DFT-r2SCAN predicts that ScRu4P2 in P4_2/mnm, #136 has a unit cell volume (14 atoms) of 201.2 Å³. r2SCAN+U predicts that Y2V3O9 in P2_1, #4 has a unit cell volume of 637.8 Å³ and a number of formula units Z of 4. MACE-MPA-0 (machine-learned potential) gives Al2NP in R3m, #160 a cell volume V (hexagonal axes, Z = 3) of 181.9 Å³. DFT-PBE gives PtSeTe in P-3m1, #164 a volume of the unit cell (Z = 2) of 140.5 Å³. MACE-MPA-0 (machine-learned potential) predicts that Cd3SeTe2 in I-4m2 has a unit cell volume (Z = 2) of 414.0 Å³ and a volume per atom of 34.50 Å³. DFT (LDA) gives GaAlSb2 in Cm, #8 a unit cell volume of 455.6 Å³ and a number of formula units Z of 4. DFT-r2SCAN gives AgMoO3 in R-3c, #167 a unit cell volume (hexagonal axes, 30 atoms) of 349.2 Å³ and a volume per atom of 11.64 Å³. DFT-HSE06 gives LiBaPb2MgF9 in Cm, #8 a unit cell volume (28 atoms) of 400.7 Å³. DFT-r2SCAN gives HfRuPdGa in I-4m2, #119 a unit cell volume (Z = 2) of 124.6 Å³. DFT-PBE predicts that L12 Ni3Ge in Pm-3m, #221 has a cell volume V of 45.83 Å³ and a number of formula units Z of 1. r2SCAN+rVV10 gives HfNb3Se2 in P2_1/m, #11 a unit cell volume (Z = 6) of 695.5 Å³. DFT-r2SCAN predicts that Mn6GaGe in P-6m2 has a cell volume V of 110.6 Å³, a number of atoms in the cell of 8 and a volume per atom of 13.82 Å³. r2SCAN+rVV10 gives Lu3Si4 in Cmcm, #63 a volume of the conventional unit cell of 523.3 Å³ and a number of formula units Z of 4. MACE-MPA-0 (machine-learned potential) gives AlIn3Ga4O12 in P-3m1, #164 a volume of the unit cell of 230.2 Å³ and a number of atoms in the cell of 20. DFT-HSE06 predicts that BaCd4La in F-43m has a volume of the unit cell of 682.6 Å³ and a number of atoms in the cell of 24. PET-OMAD-S (machine-learned potential) gives SiGe7 in P-43m a cell volume of 179.0 Å³ and a number of formula units Z of 1. r2SCAN+rVV10 gives CuBS2 in I-42d, #122 a volume of the unit cell of 222.7 Å³ and a number of formula units Z of 4. MACE-MPA-0 (machine-learned potential) gives ZrGaSe in P4/nmm a unit cell volume (6 atoms) of 118.1 Å³. DFT-HSE06 gives W6Si3C2N in P2, #3 a unit cell volume of 154.5 Å³ and a number of atoms in the cell of 12. DFT-PBEsol gives Pd3Sn4 in P-1 a unit-cell volume (7 atoms) of 141.2 Å³. SevenNet-l3i5 (machine-learned potential) predicts that Mn3Mg2STe4 in R3m, #160 (remark: not the ground state) has a unit-cell volume (hexagonal axes, Z = 3) of 919.6 Å³. DFT-r2SCAN predicts that Ti2Ru8AlSi5 in P4/mmm, #123 has a cell volume of 205.6 Å³, a number of atoms in the cell of 16 and a volume per atom of 12.85 Å³. DFT-r2SCAN predicts that GdFe4Ni2Ga6 in Immm, #71 has a volume of the conventional unit cell of 370.5 Å³ and a number of formula units Z of 2. DFT-PBEsol predicts that Zr3Pt3Zn2Ga in Amm2, #38 has a cell volume (18 atoms) of 307.9 Å³ and a volume per atom of 17.10 Å³.